Simulation summary

- monoclinic Y₈P₄S₃ (C2/m, No. 12): DFT (r2SCAN) Bader volume averaged over Y sites 17.9 Å3, Bader volume averaged over P sites 30.6 Å3, Bader volume averaged over S sites 28.0 Å3
- ZrTiO4 (P21), (001) surface, 15.3 Å film: hybrid DFT (HSE06) surface IP 4.69 eV
- cubic MnPtCuZn intermetallic (F4̄3m, No. 216): r²SCAN + spin-orbit coupling Cu orbital moment for magnetization along [1 1̄ 1] 0.004 μ_B, Pt orbital moment for magnetization along [110] 0.019 μ_B, Cu orbital moment for magnetization along [110] 0.002 μ_B
- rhombohedral SrSn₃ intermetallic (R3̄m, No. 166): DFT (r2SCAN) electronic DOS at the Fermi energy 0.41 per eV per atom
- triclinic ordered Hf₀.₂₅Ti₀.₇₅O₂ (P1̄, No. 2), Hf vacancy (V_Hf): r²SCAN with HSE06 band edges ε(+2/+1) − E_v 0.88 eV, E_c − ε(+2/+1) 3.18 eV, ε(+1/0) − E_v 1.00 eV, E_c − ε(+1/0) 3.06 eV, ε(0/-1) − E_v 1.60 eV, E_c − ε(0/-1) 2.45 eV
- PtSi3As2 (P1): r²SCAN + spin-orbit coupling (remark: The undoped crystal's own electrons and holes change the coefficient by 10 μV/K or more up to 10¹⁸ per cm³ at 600 K and up to 10¹⁹ at 900 K, and the second set's often at heavier doping and lower temperature too. Those values, of which some even have their sign reversed, hang on the gap, and on giving electrons and holes the same relaxation time. r2SCAN usually makes a gap too narrow. HSE06 gives these bands a gap of 0.76 eV) smallest principal value of intrinsic σ/τ at 300 K 3.2e-05 ×10¹⁸ per Ω m s, smallest principal value of intrinsic σ/τ at 600 K 0.025 ×10¹⁸ per Ω m s, smallest principal value of intrinsic σ/τ at 900 K 0.38 ×10¹⁸ per Ω m s
- K3As2Br9 (P-3m1): r²SCAN+rVV10 NN As–Br separation 2.49 angstrom, NN K–Br separation 3.61 angstrom
- triclinic CaNaP₃O₉ (P1̄, No. 2): DFT (r2SCAN) low-frequency dielectric constant 6.1; vs expt.: CaNaP3O9 (phase not stated): static permittivity 8 (single crystal, at 1 kHz, fibre)
- CaNiPt3O8 (R-3m): hybrid DFT (HSE06) computed minimum direct energy gap 3.64 eV, computed E_g^SOC 3.65 eV
- rhombohedral GdHCl (R3̄m, No. 166): r²SCAN+rVV10 volume per atom 19.1 Å³ per atom
- CaNb2S4 (Pbcm): DFT (r2SCAN) electron density-of-states effective mass 1.4 m0, conduction-band effective DOS at 300 K 4e+19 cm^-3, splitting between the lowest and second-lowest conduction bands 0.00 eV, hole mass 0.60 m0, DOS effective mass m*_DOS (holes) 0.60 m0, valence band effective density of states N_v at 300 K 1.2e+19 cm^-3
- tetragonal V₂ZnO₄: PBEsol+DMFT (remark: not the ground state) maximum long-time d-shell magnetic moment in the paramagnetic phase 1.914 μ_B, largest instantaneous d-shell magnetic moment 2.138 μ_B
- Pd10ZnHg (C2/m): r²SCAN+D3(BJ)-ATM+SOC density of states N(E) averaged over approximately E_F ± 0.4 eV 1.104 states/eV per atom, mixing energy relative to Pd₅Zn and Pd₅Hg in the C2/m structure -0.011 meV/atom
- monoclinic LiBa₂Fe₂N₃ (lithium barium iron nitride) (C2/c, No. 15): DFT (r2SCAN) ΔE_f -0.65 eV/atom
- trigonal Li₂CaNiH₈ (lithium calcium nickel hydride) (P3̄m1, No. 164): DFT (r2SCAN) E_above_hull 50 meV/atom, E_coh per atom 2.72 eV/atom, crystallographic density D_x 1.98 g/cm3
- monoclinic C₂H₆N₄NaO₄P (C2/c, No. 15): r²SCAN+rVV10 average net Bader charge per Na atom 0.89 e, average net Bader charge per C atom 2.00 e, average net Bader charge per P atom 3.76 e, average net Bader charge per O atom -1.43 e, average net Bader charge per N atom -1.46 e, average net Bader charge per H atom 0.48 e
- monoclinic TaAs₂(100) grown on orthorhombic AlInN₂(010) [wurtzite (10-10)]: r²SCAN+rVV10 minimum atom–atom distance between film and substrate 2.01 angstrom, interface dipole (ID) 1.09 eV
- tetragonal aluminum thiophosphate (I4̄, No. 82): MACE-MPA-0 (machine-learned potential) K_0 24 GPa
- monoclinic Tl₃Sc₂InTe₆ (thallium scandium indium telluride) (C2/m, No. 12): r²SCAN+rVV10 electron occupation of the 6s subshell per thallium atom 1.9, band center ε_6s − E_F of occupied Tl states -5.33 eV, electron occupation of the 6p subshell per thallium atom 1.1, electron occupation of the 3d subshell per scandium atom 1.6, band center ε_3d − E_F of occupied Sc states -2.47 eV, electron occupation of the 5s subshell per indium atom 1.1
- monoclinic YbFeGe (ytterbium iron germanide) (C2/m, No. 12): DFT (r2SCAN) modulus of rigidity 28.9 GPa, Young's modulus 73.0 GPa, Poisson's ratio σ 0.26, crystallographic density D_x 8.57 g/cm3, inverse volume compressibility 48.7 GPa, A_U 2.3
- hexagonal Ag₂HfF₆ (silver hafnium fluoride) (P6̄2m, No. 189), H interstitial (Hᵢ): r²SCAN with HSE06 band edges E_ZPL (hole capture, initial charge -1) 3.01 eV, lattice reorganization energy λ (h⁺ capture, initial q = -1) 1.13 eV, avg. phonon energy (h⁺ capture at q = -1) 31 meV, Huang–Rhys factor (lower bound) for hole capture in the -1 charge state 36.4, free-to-bound emission peak (radiative hole capture, initial q = -1) 1.88 eV
- HfW2C2 (R-3m): MACE-MPA-0 (machine-learned potential) K_0 329 GPa
- a-Mg₀.₇Hf₀.₃O₁.₃/4H-SiC heterojunction: r²SCAN with hybrid band edges (remark: a learned potential made the glass) valence band offset ΔE_v (positive if lower in Mg₀.₇Hf₀.₃O₁.₃) 2.587 eV
- orthorhombic NbCo₃P₂ (niobium cobalt phosphide) (Amm2, No. 38): DFT (PBEsol) crystallographic density D_x 7.98 g/cm3, DOS(E_F) 0.84 per eV per atom
- cubic RbCaRhF₆ (rubidium calcium rhodium fluoride) (F4̄3m, No. 216): PET-MAD-S 1.6 (machine-learned potential) (remark: without LO-TO splitting) ω_max(Γ) 557 cm^-1
- SrₓPb₁₋ₓZrO₃ (x = 0.5)/PbHfO₃ (substrate: Ba₀.₅Ca₀.₅SnO₃(001)): a dielectric-dependent hybrid + spin-orbit coupling valence band offset ΔE_v (positive if lower in PbHfO₃) 0.066 eV, computed band gap E_g of Sr₀.₅Pb₀.₅ZrO₃ 4.145 eV, computed band gap E_g of PbHfO₃ 3.445 eV
- monoclinic Ni₄Li₃SbO₈ (C2/m, No. 12): r²SCAN+U total magnetic moment per atom 0.25 Bohr magnetons per atom
- LaRh2Ga2 (P4/nmm): DFT (r2SCAN) electron occupation of the 4s subshell per gallium atom 1.1, band center ε_4s − E_F of occupied Ga states -6.81 eV, electron occupation of the 4p subshell per gallium atom 2.0, band center ε_4p − E_F of occupied Ga states -2.91 eV
- 2D heterostructure ScOBr/GeI₂: r²SCAN+rVV10 with HSE06 band edges conduction band offset ΔE_c (positive if lower in GeI₂) 0.292 eV
- Ta₂O₅(100) (B-type pentoxide type)–Au(111) interface: r²SCAN+rVV10 (remark: this method failed a lab check: a work of adhesion's change between two substrates) separation work 0.59 J m-2, adhesion work (no more than twice the surface energy of the metal) 0.59 J m-2, Young–Dupré contact angle 121 degrees
- NaAlO2 (Pna21): DFT (r2SCAN) electron density-of-states effective mass 0.44 m0, conduction-band effective DOS at 300 K 7.2e+18 cm^-3, splitting between the lowest and second-lowest conduction bands 3.28 eV, hole mass 4.6 m0, DOS effective mass m*_DOS (holes) 9.2 m0, valence band effective density of states N_v at 300 K 6.9e+20 cm^-3
- hexagonal molybdenum ditelluride, conduction-band electrons: PBEsol on HSE06 bands + spin-orbit coupling maximum phonon energy 36 meV